Calculated properties

Within r²SCAN, RhBaBN (P4/nmm) is found to have an absolute value of eQV_zz/h at the nitrogen nucleus of 0.987 MHz and a frequency of the uppermost N NQR line of 0.741 MHz.
Within r2SCAN+U, UBaRbI₆ (P3̄1c) is found to have an absolute value of eQV_zz/h at the barium nucleus of 13.6 MHz, a frequency of the uppermost Ba NQR line of 6.82 MHz, an electric field gradient (EFG) Vzz at iodine nuclei of -11.1 ×10²¹ V/m², an I-site field-gradient asymmetry parameter of 0.89, an absolute value of eQV_zz/h at the iodine nucleus of 185 MHz and a frequency of the uppermost I NQR line of 49.7 MHz.
V₂PuKO₈ (C2/m) was studied in r2SCAN+U, where its absolute value of eQV_zz/h at the vanadium nucleus equals 3.75 MHz and its frequency of the uppermost V NQR line equals 0.748 MHz.
Rh₃NiK₂F₁₂ (R3̄m) was studied in r2SCAN+U, where its absolute value of eQV_zz/h at the nickel nucleus equals 2.75 MHz, its frequency of the uppermost Ni NQR line equals 1.37 MHz, its electric field gradient (EFG) Vzz at rhodium nuclei equals 4.53 ×10²¹ V/m² and its Rh-site field-gradient asymmetry parameter equals 0.08.